DFT results

CaZrN2 [#166], holes; r2SCAN with spin–orbit coupling (remark: The undoped crystal's own electrons and holes change the coefficient by 10 μV/K or more up to 10¹⁸ per cm³ at 900 K, and the second set's often at heavier doping and lower temperature too. Those values hang on the gap, and on giving electrons and holes the same relaxation time. r2SCAN usually makes a gap too narrow. HSE06 gives these bands a gap of 1.38 eV); Seebeck coefficient (1e+18 cm⁻³ doping, 900 K): 221 μV K⁻¹; Seebeck coefficient (1e+19 cm⁻³ doping, 900 K): 436 μV K⁻¹; Seebeck coefficient (1e+20 cm⁻³ doping, 900 K): 256 μV K⁻¹; Seebeck coefficient (1e+21 cm⁻³ doping, 900 K): 126 μV K⁻¹